Computed values

We ran r²SCAN on In$_4$AuSr [Cmcm] and found that its real permittivity ε′ at 633 nm is -16 and its dielectric loss factor ε″ at 633 nm wavelength is 22.
When TiRuRhIr [Pmmm] is calculated with r²SCAN, the real permittivity ε′ at 633 nm is 4.5 and the dielectric loss factor ε″ at 633 nm wavelength is 38.
When AuNi$_2$ [Fd-3m] is calculated with r²SCAN, the real permittivity ε′ at 633 nm is -8.6 and the dielectric loss factor ε″ at 633 nm wavelength is 18.
When ZnRuW [P4/nmm] is calculated with r²SCAN, the real permittivity ε′ at 633 nm is 14 and the dielectric loss factor ε″ at 633 nm wavelength is 27.